Crystal & Space group & Case & Method & Remark & Result \\
\hline
BaU$_2$B$_2$O$_{10}$ & #12 & - & DFT-r2SCAN & - & formation energy -3.12 eV per atom \\
MgGeS3 & P21/c & - & r2SCAN+rVV10 & - & gap slope with pressure -83.0 meV/GPa; theoretical gap slope with log volume 1.25 eV; theoretical least direct gap slope with log volume 1.25 eV; hydrostatic bulk modulus 15.1 GPa \\
Sc$_3$Pt$_4$Ga$_4$ & #71 & - & DFT-r2SCAN & - & width of hyperbolic range 0.00 eV; mean interband ε2 from 800 to 2500 nm 45 \\
ZnAlCrS4 & Imma & at 300 K & DFT-r2SCAN & - & lattice thermal conductivity 16 W/(m K); isotopically pure lattice thermal conductivity 16 W/(m K); lattice thermal conductivity in 100 nm grains 6.7 W/(m K); lattice thermal diffusivity 8.0 mm²/s; isochoric heat capacity 2.02 MJ/(m³ K); heat capacity weighted anharmonic linewidth percent of frequency 0.89 \\
Fe$_3$Cu$_4$ & #146 & (10-10) in-plane biaxial strain of +4.5% & DFT-HSE06 & - & density of states within about 0.2 eV of the Fermi level 0.302 states/eV per atom; spin polarisation near the Fermi level -29.59 %; largest spin moment on one atom 3.219 μB \\
β-zinc diphosphide & #14 & - & HSE06 with spin–orbit coupling & - & undoped Seebeck coefficient (900 K) -16 μV/K \\
cubic yttrium sesquioxide & #206 & Si–H complex (Si$_{\mathrm{Y}}$–H$_{\mathrm{i}}$) & DFT-HSE06 & Si_Y–H_i(-2) has rearranged away from the named sites & net spin moment (charge -2) 0 μB \\
beta-trisilicon tetranitride & #176 & C–H complex (C$_{\mathrm{Si}}$–H$_{\mathrm{i}}$) & DFT-r2SCAN & - & binding energy (positive if they attract) (C_Si(0) + H_i(+1) → C_Si–H_i(+1)) 1.06 eV; binding energy (positive if they attract) (C_Si(0) + H_i(-1) → C_Si–H_i(-1)) 1.98 eV; binding energy (positive if they attract) (C_Si(-2) + H_i(-1) → C_Si–H_i(-3)) 1.33 eV \\
LaPd$_5$ & #191 & - & DFT-r2SCAN & - & width of hyperbolic range 0.00 eV; mean interband ε2 from 800 to 2500 nm 31 \\
ordered ZnMnS$_{1.5}$Te$_{0.5}$ & #6 & - & HSEsol & - & theoretical smallest direct gap 1.129 eV; largest spin moment on one atom 4.369 μB \\
Ga on Ga2AsP(110) & - & - & DFT-r2SCAN & - & interface energy 0.820 J/m² \\
V$_8$Cr$_4$Ni$_3$Si & #65 & - & DFT-r2SCAN & - & bulk modulus 184 GPa \\